Calculated properties

We ran GGA-PBE on ordered Hf0.5Zr0.5O2 (#115) and found that its unit cell volume (6 atoms) is 68.36 Å³.
When Y3Mg3IrPt2 (P-62m) is calculated with r²SCAN, the unit cell volume is 189.4 Å³ and the number of formula units Z is 1.
We ran GGA-PBE on Cd2SSe (R3m) and found that its unit cell volume (hexagonal axes, 12 atoms) is 334.9 Å³.
When cementite (triiron carbide) (#62) is calculated with GGA-PBE, the unit cell volume (Z = 4) is 151.2 Å³.
We ran r²SCAN+rVV10 on Lu4Ba3O9 (#146) and found that its unit cell volume (hexagonal axes, 48 atoms) is 766.1 Å³ and its volume per atom is 15.96 Å³.
When Na2CdSnS4 (C2) is calculated with r²SCAN, the unit cell volume is 427.5 Å³ and the number of atoms in the cell is 16.
We ran r²SCAN+rVV10 on Mg2Cd2Te3Se (Cm) and found that its unit cell volume is 512.8 Å³ and its number of formula units Z is 2.
When Cd3S2Se (#157) is calculated with Stillinger-Weber (force field), the unit cell volume (12 atoms) is 309.1 Å³.
When SrBa (#187) is calculated with GAM, the unit cell volume is 121.6 Å³ and the number of formula units Z is 1.
We ran r²SCAN+rVV10 on TiLiCl4 (#119) and found that its unit cell volume is 257.6 Å³ and its number of atoms in the cell is 12.
When RuGd3O7 (#63) is calculated with PBE+U, the unit cell volume (44 atoms) is 591.8 Å³.
We ran PET-OMat-S+D3(BJ) (machine-learned potential) on ZnPbNCl (#156) and found that its unit cell volume (4 atoms) is 89.79 Å³ and its volume per atom is 22.45 Å³.